Calculated properties

BaLaCuTeS$_{2}$ [#63], negative charge carriers (e⁻) by r2SCAN + spin-orbit coupling -> absolute Seebeck coefficient S(T = 900 K) at doping level N = 1e+18 cm⁻³ -603 uV/K, absolute Seebeck coefficient S(T = 900 K) at doping level N = 1e+19 cm⁻³ -414 uV/K, absolute Seebeck coefficient S(T = 900 K) at doping level N = 1e+20 cm⁻³ -221 uV/K, absolute Seebeck coefficient S(T = 900 K) at doping level N = 1e+21 cm⁻³ -68 uV/K
Ba2Zn7F18 [P-1], electrons by HSE06 + spin-orbit coupling -> absolute Seebeck coefficient S(T = 900 K) at doping level N = 1e+18 cm⁻³ -545 uV/K, absolute Seebeck coefficient S(T = 900 K) at doping level N = 1e+19 cm⁻³ -348 uV/K, absolute Seebeck coefficient S(T = 900 K) at doping level N = 1e+20 cm⁻³ -164 uV/K
AgZnGaSe$_{3}$ [#8], positive charge carriers (holes) by HSE06 + spin-orbit coupling -> absolute Seebeck coefficient S(T = 900 K) at doping level N = 1e+18 cm⁻³ 664 uV/K, absolute Seebeck coefficient S(T = 900 K) at doping level N = 1e+19 cm⁻³ 473 uV/K, absolute Seebeck coefficient S(T = 900 K) at doping level N = 1e+20 cm⁻³ 276 uV/K, absolute Seebeck coefficient S(T = 900 K) at doping level N = 1e+21 cm⁻³ 91 uV/K
ZnO [#186], positive charge carriers (holes) by r2SCAN + spin-orbit coupling (remark: The undoped crystal's own electrons and holes change the coefficient by 10 μV/K or more up to 10¹⁸ per cm³ at 900 K, and the second set's often at heavier doping and lower temperature too. Those values hang on the gap, and on giving electrons and holes the same relaxation time. r2SCAN usually makes a gap too narrow) -> absolute Seebeck coefficient S(T = 900 K) at doping level N = 1e+18 cm⁻³ 728 uV/K, absolute Seebeck coefficient S(T = 900 K) at doping level N = 1e+19 cm⁻³ 600 uV/K, absolute Seebeck coefficient S(T = 900 K) at doping level N = 1e+20 cm⁻³ 404 uV/K, absolute Seebeck coefficient S(T = 900 K) at doping level N = 1e+21 cm⁻³ 215 uV/K